Mg4InGa2 (P1) / r²SCAN / average atomic basin volume of magnesium from Bader analysis: 8.0 Å3 / average atomic basin volume of indium from Bader analysis: 42.4 Å3 / average atomic basin volume of gallium from Bader analysis: 36.4 Å3
Cu5AgAu4 (Pmmm, No. 47) / r²SCAN / average atomic basin volume of copper from Bader analysis: 11.3 Å3 / average atomic basin volume of silver from Bader analysis: 16.1 Å3 / average atomic basin volume of gold from Bader analysis: 18.1 Å3
Rb2YInCl6 (P21/c) / r²SCAN+rVV10 / average atomic basin volume of rubidium from Bader analysis: 28.4 Å3 / average atomic basin volume of yttrium from Bader analysis: 13.9 Å3 / average atomic basin volume of indium from Bader analysis: 30.2 Å3 / average atomic basin volume of chlorine from Bader analysis: 35.9 Å3
La5AuSe8 (I-4, No. 82) / r²SCAN+rVV10 / average atomic basin volume of lanthanum from Bader analysis: 21.3 Å3 / average atomic basin volume of gold from Bader analysis: 24.2 Å3 / average atomic basin volume of selenium from Bader analysis: 29.6 Å3
Sr2Rh4Sn3As (P-4m2, No. 115) / r²SCAN / average atomic basin volume of strontium from Bader analysis: 18.6 Å3 / average atomic basin volume of rhodium from Bader analysis: 22.7 Å3 / average atomic basin volume of tin from Bader analysis: 21.8 Å3 / average atomic basin volume of arsenic from Bader analysis: 21.1 Å3
Mg16Al12Sn (Cm, No. 8) / r²SCAN / average atomic basin volume of magnesium from Bader analysis: 8.3 Å3 / average atomic basin volume of aluminum from Bader analysis: 33.7 Å3 / average atomic basin volume of tin from Bader analysis: 39.3 Å3
Dy2CdTe4 (Fd-3m, No. 227) / r²SCAN+rVV10 / average atomic basin volume of dysprosium from Bader analysis: 17.8 Å3 / average atomic basin volume of cadmium from Bader analysis: 24.6 Å3 / average atomic basin volume of tellurium from Bader analysis: 46.0 Å3
ordered Ta3W1.5Mo0.5 (P2_1/m, No. 11) / r²SCAN / average atomic basin volume of tantalum from Bader analysis: 15.7 Å3 / average atomic basin volume of tungsten from Bader analysis: 19.3 Å3 / average atomic basin volume of molybdenum from Bader analysis: 18.1 Å3
Ba2CrTiSe6 (P-3m1, No. 164) / r²SCAN+rVV10 / average atomic basin volume of barium from Bader analysis: 27.0 Å3 / average atomic basin volume of chromium from Bader analysis: 10.2 Å3 / average atomic basin volume of titanium from Bader analysis: 9.4 Å3 / average atomic basin volume of selenium from Bader analysis: 29.8 Å3
ErAsSe (Pnma, No. 62) / r²SCAN / average atomic basin volume of erbium from Bader analysis: 15.0 Å3 / average atomic basin volume of arsenic from Bader analysis: 22.8 Å3 / average atomic basin volume of selenium from Bader analysis: 27.4 Å3
BaSm2CuO5 (Pnma, No. 62) / r²SCAN+U / average atomic basin volume of barium from Bader analysis: 23.4 Å3 / average atomic basin volume of samarium from Bader analysis: 14.7 Å3 / average atomic basin volume of copper from Bader analysis: 10.0 Å3 / average atomic basin volume of oxygen from Bader analysis: 13.4 Å3
ordered Ba0.5Ca0.5TiO3 (Amm2, No. 38) / r²SCAN / average atomic basin volume of barium from Bader analysis: 20.6 Å3 / average atomic basin volume of calcium from Bader analysis: 12.3 Å3 / average atomic basin volume of titanium from Bader analysis: 7.2 Å3 / average atomic basin volume of oxygen from Bader analysis: 13.3 Å3
Nb2MoRh (P4/mmm, No. 123) / r²SCAN / average atomic basin volume of niobium from Bader analysis: 14.2 Å3 / average atomic basin volume of molybdenum from Bader analysis: 17.7 Å3 / average atomic basin volume of rhodium from Bader analysis: 19.1 Å3
LaZnInS3 (Pnma, No. 62) / r²SCAN / average atomic basin volume of lanthanum from Bader analysis: 21.1 Å3 / average atomic basin volume of zinc from Bader analysis: 12.8 Å3 / average atomic basin volume of indium from Bader analysis: 27.5 Å3 / average atomic basin volume of sulfur from Bader analysis: 28.1 Å3
YbP (ytterbium phosphide) (Fm-3m, No. 225) / r²SCAN / average atomic basin volume of ytterbium from Bader analysis: 15.1 Å3 / average atomic basin volume of phosphorus from Bader analysis: 29.0 Å3
Zr3NbRu4 (Pmmm) / r²SCAN / average atomic basin volume of zirconium from Bader analysis: 12.8 Å3 / average atomic basin volume of niobium from Bader analysis: 14.0 Å3 / average atomic basin volume of ruthenium from Bader analysis: 20.6 Å3
Sr3Cu9Ga2 (Immm) / r²SCAN / average atomic basin volume of strontium from Bader analysis: 20.0 Å3 / average atomic basin volume of copper from Bader analysis: 18.1 Å3 / average atomic basin volume of gallium from Bader analysis: 19.1 Å3
AcWN3 (R3c) / r²SCAN / average atomic basin volume of actinium from Bader analysis: 20.2 Å3 / average atomic basin volume of tungsten from Bader analysis: 9.7 Å3 / average atomic basin volume of nitrogen from Bader analysis: 12.7 Å3
Tl3GdI6 (C2, No. 5) / r²SCAN+rVV10 / average atomic basin volume of thallium from Bader analysis: 33.3 Å3 / average atomic basin volume of gadolinium from Bader analysis: 18.5 Å3 / average atomic basin volume of iodine from Bader analysis: 52.1 Å3
Ba2CdAmO6 (Fm-3m) / r²SCAN / average atomic basin volume of barium from Bader analysis: 23.9 Å3 / average atomic basin volume of cadmium from Bader analysis: 13.1 Å3 / average atomic basin volume of americium from Bader analysis: 13.1 Å3 / average atomic basin volume of oxygen from Bader analysis: 14.0 Å3
NiTiTe2 (Cmce, No. 64) / r²SCAN+rVV10 / average atomic basin volume of nickel from Bader analysis: 13.1 Å3 / average atomic basin volume of titanium from Bader analysis: 10.7 Å3 / average atomic basin volume of tellurium from Bader analysis: 33.4 Å3
Ba7Fe7F34 (C2/m, No. 12) / r²SCAN+U / average atomic basin volume of barium from Bader analysis: 23.5 Å3 / average atomic basin volume of iron from Bader analysis: 7.7 Å3 / average atomic basin volume of fluorine from Bader analysis: 14.7 Å3
Ba2Ag5In5 (Amm2, No. 38) / r²SCAN / average atomic basin volume of barium from Bader analysis: 30.6 Å3 / average atomic basin volume of silver from Bader analysis: 25.8 Å3 / average atomic basin volume of indium from Bader analysis: 24.8 Å3
Ca7Bi3N2 (Cmmm, No. 65) / r²SCAN+rVV10 / average atomic basin volume of calcium from Bader analysis: 14.6 Å3 / average atomic basin volume of bismuth from Bader analysis: 51.6 Å3 / average atomic basin volume of nitrogen from Bader analysis: 19.6 Å3